{"compound": "Cu5In2Al3O10", "space_group": "#12", "method": "r2SCAN meta-GGA", "total magnetic moment [μB/formula unit]": 0.00}
{"compound": "LiMoP2O8", "space_group": "#143", "method": "r2SCAN meta-GGA", "remark": "another spin order may be lower", "magnetic moment per formula unit [μB]": 1.00}
{"compound": "Fe5Co", "space_group": "#65", "method": "r2SCAN meta-GGA", "magnetic moment per formula unit [μB]": 15.04}
{"compound": "ScAl2B6", "space_group": "#191", "method": "DFT (PBEsol)", "total magnetic moment [μB/formula unit]": 0.00}
{"compound": "Cd2SnAs2", "space_group": "#164", "method": "r2SCAN meta-GGA", "net magnetic moment [μB/formula unit]": 0.00}
{"compound": "CuF", "space_group": "#139", "method": "HSE06 hybrid DFT", "magnetic moment [μB per formula unit]": 0.00}
{"compound": "cubic SrSi2", "method": "r2SCAN meta-GGA", "net magnetic moment [μB per formula unit]": 0.00}
{"compound": "BaSb2O6", "space_group": "#162", "method": "HSE06 hybrid DFT", "net moment [μB per formula unit]": 0.00}
{"compound": "BaH(OH)", "space_group": "#62", "method": "r2SCAN meta-GGA", "net magnetic moment [μB per formula unit]": 0.00}
{"compound": "M'-YbTaO4", "method": "r2SCAN meta-GGA", "magnetic moment [μB per formula unit]": 1.00}
{"compound": "TlMgF3", "space_group": "#194", "method": "r2SCAN meta-GGA", "total magnetic moment [μB/formula unit]": 0.00}
{"compound": "MnCo2Pb", "space_group": "#225", "method": "r2SCAN meta-GGA", "net magnetic moment per formula unit [μB]": 5.56}